BeIn5O8 (F-43m) by r²SCAN → unit-cell volume (Z = 4) 711.8 Å³
TlNbS3 (Cmc2_1) by r²SCAN → unit-cell volume (Z = 4) 506.6 Å³
Ca3Zn9In2 (Immm) by r²SCAN → unit-cell volume 544.9 Å³, number of atoms in the cell 28, volume per atom 19.46 Å³
SrPtAuAl5 (Imm2) by r2SCAN+D3(BJ)-ATM → unit-cell volume (Z = 2) 304.1 Å³, volume per atom 19.01 Å³
Zr4CuO2 (Cmcm) by GGA-PBEsol → unit-cell volume (Z = 4) 413.8 Å³
A15 Nb3Ir by r²SCAN → unit-cell volume 136.5 Å³, number of formula units Z 2, volume per atom 17.06 Å³
Zr3GeTe3 (I4_132) by r2SCAN+rVV10 → unit-cell volume 1436 Å³, number of atoms in the cell 56
dinickel boride (I4/mcm) by GGA-PBE → unit-cell volume (Z = 4) 105.5 Å³
samarium disulfide (P2_1/c) by SevenNet-0 (machine-learned potential) → unit-cell volume (12 atoms) 256.2 Å³
Ba2SiO4 (P21/m) by GGA-PBEsol → unit-cell volume 245.9 Å³, number of atoms in the cell 14
YSc7Al24N32 (Cmm2) by r2SCANh → unit-cell volume (128 atoms) 1466 Å³, volume per atom 11.45 Å³
CrVF6Cl2 (Fm-3m) by PET-OMat-S (machine-learned potential) → unit-cell volume 529.7 Å³, number of formula units Z 4
VSnSe4 (P3m1) by PBE+D3(BJ) → unit-cell volume 135.7 Å³, number of atoms in the cell 6
MnHfO3 (R3c) by r2SCANh → unit-cell volume (hexagonal axes) 358.2 Å³, number of atoms in the cell 30, volume per atom 11.94 Å³
GaP (R-3m) by PW91 → unit-cell volume (hexagonal axes) 256.1 Å³, number of atoms in the cell 12
Mn3Co5 (Pmm2) by GGA-PBEsol → unit-cell volume (Z = 1) 79.88 Å³
Sc6Ru5Ag (Immm) by SevenNet-0 (machine-learned potential) → unit-cell volume (Z = 2) 411.7 Å³
SrCaTiSnO6 (Pmmm) by BLYP → unit-cell volume (Z = 1) 133.5 Å³
LuNi4P2 (P4_2/mnm) by GGA-PBE → unit-cell volume 178.1 Å³, number of formula units Z 2, volume per atom 12.72 Å³
TiPtGe2 (Pmn2_1) by optB88-vdW → unit-cell volume 138.5 Å³, number of formula units Z 2
DyFe3B (Imma) by GGA-PBE → unit-cell volume 284.8 Å³, number of formula units Z 4, volume per atom 14.24 Å³
MoCo5Si4 (P4/mmm) by GGA-PBEsol → unit-cell volume 108.0 Å³, number of formula units Z 1
CaHfSb2 (R3m) by MS0 → unit-cell volume (hexagonal axes, Z = 3) 336.9 Å³
stannite Ag2CdGeSe4 by r²SCAN → unit-cell volume (Z = 2) 422.7 Å³, volume per atom 26.42 Å³